DFT results

Formula & Space group & System & Method & Remark & Result \\
\hline
monoclinic PuTh$_2$Na$_3$N$_6$ & C2/m, no. 12 & - & r²SCAN & - & hole effective mass along b 0.77 m_0; m$_h$* along a 0.89 m_0 \\
hexagonal vanadium aluminum carbide (0001)/tetragonal Nb$_5$Ge$_3$(110) interface & - & - & r²SCAN+rVV10 & - & work of separation W$_{sep}$ 4.93 J/m²; d$_{min}$ (film–substrate) 2.64 Å; ΔΦ (film relative to the substrate) 0.95 eV \\
cubic AuZn(110)/orthorhombic Zn$_2$PN$_3$(100) & - & - & r²SCAN+rVV10 with HSE06 band edges & this method failed a lab check: a barrier's change between two metals on one substrate & n-type SBH 2.26 eV; p-type SBH 1.95 eV \\
Ag5SF5 & C2/m & - & r²SCAN & - & Ag 4d partial density of states at the Fermi level per eV per Ag atom 0.47; S 3p partial density of states at the Fermi level per eV per S atom 1.22; F 2p partial density of states at the Fermi level per eV per F atom 0.18 \\
tetragonal ZrTl$_2$I$_5$Cl & I4mm, no. 107 & - & r²SCAN+rVV10 shifted to the HSE06 gap & - & index of refraction at 589 nm for light polarized perpendicular to the c-axis 2.56; refractive index at 589 nm for light polarized along c 2.59 \\
hexagonal AlMgY & P-62m, no. 189 & electrons & HSE06 with spin–orbit coupling & - & Seebeck coefficient (1e+18 cm⁻³ doping, 300 K) -10 uV/K; Seebeck coefficient (1e+19 cm⁻³ doping, 300 K) -10 uV/K; Seebeck coefficient (1e+20 cm⁻³ doping, 300 K) -10 uV/K; Seebeck coefficient (1e+21 cm⁻³ doping, 300 K) -17 uV/K \\
rhombohedral Li$_5$NCl$_2$ & R-3m, no. 166 & - & r²SCAN & - & constant-volume specific heat (Cv, 298 K) 1.36 kJ/(kg K) \\
monoclinic Pd$_2$Sr$_3$As$_4$ & C2/m, no. 12 & - & r²SCAN & - & Pd 4d orbital occupancy per atom 9.4; normalized first moment of the occupied Pd 4d projected density of states about E$_F$ -2.92 eV; As 4s orbital occupancy per atom 1.7; normalized first moment of the occupied As 4s projected density of states about E$_F$ -11.01 eV; As 4p orbital occupancy per atom 4.0; normalized first moment of the occupied As 4p projected density of states about E$_F$ -3.00 eV \\